Computed values

AgI$_5$Li$_4$ (P3m1, #156) was studied in r²SCAN+rVV10, where its cell volume V (Z = 2) equals 652.6 Å³.
Hg$_2$Na$_3$ (P4$_2$/mnm, #136) was studied in r2SCAN, where its cell volume V (20 atoms) equals 541.0 Å³.
Within optB88-vdW, C$_3$In$_2$N$_6$ (C2/m, #12) is found to have a cell volume V (22 atoms) of 264.2 Å³ and a volume per atom of 12.01 Å³.
Ag$_2$Pd$_5$ (C2/c, #15) was studied in r2SCAN, where its cell volume V (28 atoms) equals 436.6 Å³.
Within MACE-MPA-0 (machine-learned potential), fergusonite YNbO4 (C2/c) is found to have a cell volume V (24 atoms) of 308.8 Å³ and a volume per atom of 12.87 Å³.
L10 FeNi was studied in PBEsol, where its cell volume V equals 21.57 Å³, its number of atoms in the cell equals 2 and its volume per atom equals 10.78 Å³.
GeRu$_5$Si$_4$ (R$\bar{3}$m, #166) was studied in r2SCAN, where its cell volume V (hexagonal axes, 30 atoms) equals 379.7 Å³.
Within PET-MAD-S 1.6 (machine-learned potential), ZnZr$_5$ (P$\bar{6}$2m, #189) is found to have a cell volume V (6 atoms) of 130.6 Å³.
Within PBE, BaO (barium oxide) (P6$_3$/mmc, #194) is found to have a cell volume V of 170.4 Å³ and a number of atoms in the cell of 8.
Within r2SCAN, Li2CdPb (R-3m) is found to have a cell volume V (hexagonal axes) of 476.4 Å³ and a number of formula units Z of 6.
RbS$_3$Ta (Amm2, #38) was studied in MACE-MPA-0+D3(BJ) (machine-learned potential), where its cell volume V (Z = 2) equals 231.6 Å³ and its volume per atom equals 23.16 Å³.
FePd$_2$Pt (Pmmm, #47) was studied in PBEsol, where its cell volume V equals 56.35 Å³ and its number of formula units Z equals 1.
Within MACE-MPA-0 (machine-learned potential), cubic perovskite cesium lead fluoride is found to have a cell volume V of 118.3 Å³ and a number of atoms in the cell of 5.
Within r2SCAN, Ti6Co2AuC6 (Cmme) is found to have a cell volume V of 655.2 Å³ and a number of formula units Z of 4.
Within MACE-MPA-0 (machine-learned potential), Rh3Ni2Cu (P3m1) is found to have a cell volume V of 77.63 Å³, a number of formula units Z of 1 and a volume per atom of 12.94 Å³.
RuTi$_3$ (Fm$\bar{3}$m, #225) was studied in r2SCAN (remark: doubtful: the cells may be in different spin or electronic states, so their differences needn't come from the stated change), where its cell volume V equals 246.5 Å³, its number of atoms in the cell equals 16 and its volume per atom equals 15.40 Å³.